Pd2As (space group Cmc21)
functional: r2SCAN, quasi-harmonic to first order
mean linear thermal expansion coefficient at 300 K from r2SCAN: 7.25 ×10⁻⁶ K⁻¹
r²SCAN mean coefficient of linear thermal expansion (CLTE) between 300 and 1000 K: 7.6 ×10⁻⁶ K⁻¹
average Grüneisen parameter at 300 K (r2SCAN): 1.00
r2SCAN thermal pressure coefficient at 300 K: 2.58 MPa/K

Ta4Ru2C (space group Fd-3m)
functional: r2SCAN, quasi-harmonic to first order
mean linear thermal expansion coefficient at 300 K from r2SCAN: 5.5 ×10⁻⁶ K⁻¹
r²SCAN mean coefficient of linear thermal expansion (CLTE) between 300 and 1000 K: 5.9 ×10⁻⁶ K⁻¹
average Grüneisen parameter at 300 K (r2SCAN): 1.74
r2SCAN thermal pressure coefficient at 300 K: 4.41 MPa/K

orthorhombic perovskite BaCeO3 (space group Pnma, no. 62)
functional: r2SCAN, quasi-harmonic to first order
mean linear thermal expansion coefficient at 300 K from r2SCAN: 9.1 ×10⁻⁶ K⁻¹
r²SCAN mean coefficient of linear thermal expansion (CLTE) between 300 and 1000 K: 9.8 ×10⁻⁶ K⁻¹
average Grüneisen parameter at 300 K (r2SCAN): 1.50
r2SCAN thermal pressure coefficient at 300 K: 3.20 MPa/K
linear thermal expansion coefficient along the a axis at 300 K (r2SCAN): 5.9 ×10⁻⁶ K⁻¹
αb (300 K, r2SCAN): 11.4 ×10⁻⁶ K⁻¹
lab value: linear thermal expansion coefficient = 11.2 10⁻⁶/K (298 to 1000 K)